crystal; symmetry; theory; result
MgLaZn2Ga; I-4m2; PET-OMat-S (machine-learned potential); "unit-cell volume (10 atoms) 213.1 Å³; volume per atom 21.31 Å³"
PtSi2; Pnnm; r²SCAN; unit-cell volume (6 atoms) 95.94 Å³
HfTi3CrC5; R3m; r²SCAN; unit-cell volume (hexagonal axes, Z = 3) 306.9 Å³
CdGa4Sb4Se; Cm; SevenNet-0 (machine-learned potential); "unit-cell volume 600.7 Å³; number of formula units Z 2; volume per atom 30.04 Å³"
Ta2NbSe2S4; Cm; r2SCAN+D4; "unit-cell volume 377.6 Å³; number of atoms in the cell 18"
Ag2Al2SSe3; C2; MACE-MPA-0 (machine-learned potential); "unit-cell volume 391.8 Å³; number of formula units Z 2; volume per atom 24.48 Å³"
CaAgAsO4; I-4; B1WC; unit-cell volume (14 atoms) 245.9 Å³
Pb3Hg2Se5; R3m; optB88-vdW; "unit-cell volume (hexagonal axes) 1103 Å³; number of formula units Z 3"
SrZn3Al; I4mm; r²SCAN; "unit-cell volume 205.5 Å³; number of atoms in the cell 10; volume per atom 20.55 Å³"
Tl2LiCrH6; P-3m1; WC; "unit-cell volume 123.4 Å³; number of formula units Z 1"
Cs4AuH2Cl; P2/m; r2SCAN+rVV10; "unit-cell volume 296.4 Å³; number of atoms in the cell 8"
C2H4N2Se2; P21/c; rVV10; "unit-cell volume 270.4 Å³; number of atoms in the cell 20"
CrMn2Si; Fm-3m; mBEEF; "unit-cell volume 169.0 Å³; number of formula units Z 4"
La3BiO6; I213; r²SCAN; "unit-cell volume 1456 Å³; number of atoms in the cell 80"
Rb2CuNiF6; Fm-3m; r²SCAN; "unit-cell volume 539.5 Å³; number of atoms in the cell 40"
CaMnFeAs2; I-4m2; GGA-PBEsol; "unit-cell volume 166.7 Å³; number of formula units Z 2; volume per atom 16.67 Å³"